Calculated properties

With r²SCAN, we obtain for Na2TcF6 (P-3m1, No. 164) a heat of formation of -2.71 eV atom⁻¹. With r2SCAN+rVV10, we obtain for CaAs2O6 (P-31m) a mass density of 4.64 g/cm³, a formation energy ΔE_cp relative to the most competing phases of -84 meV/atom and a cohesive energy of the solid of 4.83 eV atom⁻¹. With r²SCAN, we obtain for Co2NiIrGa4 (R-3m, No. 166) a logarithmic derivative of the magnetic moment with respect to volume of 1.38 and a bulk modulus under hydrostatic loading of 181 GPa. Calculations on Ba7Nb3O15 (P1, No. 1) with r²SCAN yield an elastic tensor component C45 of -1.6 GPa, an elastic tensor component C46 of 1.9 GPa and an elastic tensor component C56 of 0.1 GPa. With HSE, we obtain for Ge on the Ga site adjacent to Si on the Ga site (Ge_{Ga}–Si_{Ga}) in wurtzite GaN a pair binding energy (E_F at the VBM, positive = bound) of -0.53 eV, a pair binding energy (E_F at midgap, positive = bound) of -0.53 eV, a pair binding energy (E_F at the CBM, positive = bound) of -0.53 eV and a pair binding energy (neutral pair from neutral constituents, positive = bound) of -0.53 eV. Calculations on Cs2KLaCl6 (Fm-3m, No. 225) with r²SCAN yield a mass density of 2.882 g/cm³, a nearest-neighbor distance averaged over all atoms of 3.047 Å, a cell parameter a of 11.48 Å and a mean distance d_avg of the 6 nearest atoms from the La site of 2.768 Å. Calculations on Zr4ZnGaN2 (P-6m2, No. 187) with r²SCAN yield a mean Bader charge on zirconium atoms of 1.56 e, a mean Bader charge on zinc atoms of -1.15 e, a mean Bader charge on gallium atoms of -1.13 e and a mean Bader charge on nitrogen atoms of -1.97 e. With r²SCAN, we obtain for Sr2TiO(PO4)2 (Cc, No. 9) an electron effective mass m* of 3.60 m_0. With r²SCAN, we obtain for SrCaAgAu (F-43m, No. 216) a mean Bader charge on strontium atoms of 1.32 e, a mean Bader charge on calcium atoms of 1.36 e, a mean Bader charge on silver atoms of -1.12 e and a mean Bader charge on gold atoms of -1.56 e. With HSE06 + spin-orbit coupling, we obtain for n-type carriers in Ca3MoO6 (C2/m, No. 12) a maximum power factor divided by relaxation time at 300 K of 14 ×10¹⁰ W/(m K² s), a maximum power factor divided by relaxation time at 600 K of 34 ×10¹⁰ W/(m K² s) and a maximum power factor divided by relaxation time at 900 K of 43 ×10¹⁰ W/(m K² s). With GGA-PBEsol, we obtain for TaSiC2 (Pmm2, No. 25) a heat of formation of 0.43 eV atom⁻¹. With r²SCAN, we obtain for LaY2AlN (P4/mmm, No. 123) an Im ε_inter at ħω = 3 eV of 8.6 and an Im ε_inter at ħω = 5 eV of 6.0. With HSE, we obtain for Ti2As (P4/nmm, No. 129) (in the unit cell of Sc2As) a lowest Γ-point phonon frequency excluding acoustic modes (imaginary reported as negative) of -131.6 cm-1. With r2SCAN+rVV10, we obtain for RbLiZrTe3 (P2_1/m, No. 11) a Li quadrupolar coupling magnitude of 0.017 MHz, a highest Li NQR frequency of 0.009 MHz, an EFG tensor eigenvalue V_zz for Zr of -3.47 ×10²¹ V/m², a (V_xx − V_yy)/V_zz at the Zr site of 0.08, a Zr quadrupolar coupling magnitude of 14.8 MHz and a highest Zr NQR frequency of 4.42 MHz. With r2SCAN+SOC, we obtain for ZrIr6Al (P4/mmm, No. 123) (ε_[001] = +1%, uniaxial) a volume of 14.8 Å3/atom. With r²SCAN, we obtain for Mg3WN4 (Pmn2_1, No. 31) an rms vibrational amplitude of magnesium along a single axis at T = 0 K of 0.050 Å, an rms vibrational amplitude of tungsten along a single axis at T = 0 K of 0.026 Å and an rms vibrational amplitude of nitrogen along a single axis at T = 0 K of 0.052 Å.